Calculated properties

At the r²SCAN+rVV10, averaged at 300 K level, Sr3Cd6Sb4P2 (No. 12) shows a mean hole mass of 0.36 mₑ. At the DFT-HSE06 level, ZrNF (No. 14) shows a theoretical band gap of 3.30 eV.